Simulation summary

| formula | symmetry | case | theory | result |
|---|---|---|---|---|
| Ta2MoGe2Si4 | C2 | at p = 12 GPa | r2SCAN | longest distance from Mo to its first shell of neighbours 2.793 Å; change in volume -5.488 % |
| WTiMo2Te8 | Imm2 | -2.4% uniaxial deformation along [010] | r²SCAN+rVV10 | longest distance from Mo to its first shell of neighbours 2.736 Å; mean transverse strain 0.283 % |